Calculated properties

[r²SCAN] NiYBC [P4/nmm]: unit cell volume = 96.32 Å³, number of atoms in the cell = 8, volume per atom = 12.04 Å³
[BEEF-vdW] FeTa2S6 [Cm]: unit cell volume (18 atoms) = 357.3 Å³